rhombohedral CsMgVO4 in R3, no. 146 by r2SCAN+rVV10 → computed VBM–CBM gap 4.26 eV
Li9B18P in Amm2 by r²SCAN → ρ_calc 1.90 g cm⁻³, decomposition energy ΔE_d (compound minus competing phases) 49 meV atom⁻¹, E_coh 4.91 eV atom⁻¹
rhombohedral K2Cd(TeO3)2 in R-3m, no. 166 by r2SCANh → total magnetic moment per atom 0.00 Bohr magnetons per atom
hexagonal Lu2GeC in P63/mmc, no. 194, wavelength: 450, thickness: 10 by r2SCAN+rVV10 → minimum ħω_p over polarizations 1.05 eV, 450 nm reflectivity 51 %, LSPR quality factor −ε′/ε″ (λ = 450 nm) 0.03, CIELAB lightness 77, redness (a*) -1, colour coordinate b* 0.00